With r2SCAN+U, we obtain for CuFe2O4 (#91) a volume of 11 Å³/atom.

With r2SCAN, we obtain for a (0 0 1)-oriented NbAu surface (#129) a work function of 4.8 eV.